Sn4Bi2P (space group R-3m) by r2SCAN+rVV10 → states at the Fermi level per eV per atom of its element (Sn 5s) 0.092, states at the Fermi level per eV per atom of its element (Sn 5p) 0.21, states at the Fermi level per eV per atom of its element (Bi 6s) 0.016, states at the Fermi level per eV per atom of its element (Bi 6p) 0.45, states at the Fermi level per eV per atom of its element (P 3p) 0.28
tetragonal F6LuMn (space group I4/mmm) by r2SCAN+U → mean electron mass 1.70 electron masses
orthorhombic Ba6SbSe4 (space group Cmcm) by r2SCAN+rVV10 → electrons per atom (filled shells, Ba 5p) 6.0, band centre from the Fermi level (filled shells, Ba 5p) -14.37 eV, electrons per atom (filled shells, Sb 5s) 1.8, band centre from the Fermi level (filled shells, Sb 5s) -8.54 eV, electrons per atom (filled shells, Sb 5p) 4.9, band centre from the Fermi level (filled shells, Sb 5p) -1.74 eV
monoclinic Be2Br6CsK (space group Cm), under biaxial strain of -1.5% in the (100) plane by HSE06 hybrid DFT → computed smallest direct gap 5.765 eV
corundum (Al2O3), Si incorporated on the Al sublattice neighboring Hf incorporated on the Al sublattice by HSE06 hybrid DFT → metastable transition level above valence band (+2/+1) 6.11 eV, metastable transition level below conduction band (+2/+1) 2.00 eV, metastable transition level above valence band (+1/0) 4.82 eV, metastable transition level below conduction band (+1/0) 3.28 eV, metastable transition level above valence band (0/-1) 7.78 eV, metastable transition level below conduction band (0/-1) 0.33 eV
tetragonal GaIr2Mn (space group P4/mmm) by r2SCAN meta-GGA → plasma frequency 4.35 eV, rms Fermi velocity 4.89 ×10⁵ m/s, resistivity times mean free path 13.6 ×10⁻¹⁶ Ω m², lowest plasma frequency 3.97 eV, highest plasma frequency 4.53 eV, resistivity times mean free path along best axis 12.8 ×10⁻¹⁶ Ω m²
Hf2AsTe2 (space group R-3m) by Eliashberg theory (on r2SCAN's linear response, with PBEsol's spin-orbit correction) → Sommerfeld coefficient γ in r2SCAN, with any correction for spin-orbit coupling 4.79 mJ/(mol K²), superconducting temperature by anisotropic Eliashberg theory in r2SCAN, with any correction for spin-orbit coupling 0.2 K, electron-phonon coupling λ 0.39, superconducting temperature by isotropic Eliashberg theory in r2SCAN, with any correction for spin-orbit coupling 0.2 K, London penetration depth without defects in r2SCAN, with any correction for spin-orbit coupling 66 nm, coherence length without defects in r2SCAN, with any correction for spin-orbit coupling 3462 nm
triclinic Ba2SSe3 (space group P1) by r2SCAN + spin-orbit coupling (remark: The undoped crystal's own electrons and holes change the coefficient by 10 μV/K or more up to 10¹⁹ per cm³ at 900 K, and the second set's often at heavier doping and lower temperature too. Those values, of which some even have their sign reversed, hang on the gap, and on giving electrons and holes the same relaxation time. r2SCAN usually makes a gap too narrow. HSE06 gives these bands a gap of 1.67 eV) → undoped conductivity over relaxation time (600 K) 0.00085 ×10¹⁸ per Ω m s, undoped conductivity over relaxation time (900 K) 0.046 ×10¹⁸ per Ω m s
orthorhombic O5Sn2Zn (space group Cmcm), N incorporated on the O sublattice, 4c site (0, 0.78, 0.25), most favorable growth conditions for this defect by r2SCAN with HSE06 band edges → formation energy with Fermi level in mid gap 2.79 eV
orthorhombic Bi5Ca3Pd6 (space group Immm) by r2SCAN meta-GGA → permittivity at 633 nm (ε1) -4.6, permittivity at 633 nm (ε2) 12
hexagonal In6LaY (space group P-6m2) by r2SCAN meta-GGA → unscreened plasma energy of free electrons 3.83 eV, least unscreened plasma energy over polarisations 3.38 eV, lowest plasmon 12.03 eV, plasmonic quality −ε1/ε2 at 633 nm 0.69, sunlight absorbed by an opaque piece 31 %, daylight through a 10 nm film 18 %
orthorhombic CaGe4Pd4Sc2 (space group Immm) by r2SCAN meta-GGA → energy of formation -0.89 eV per atom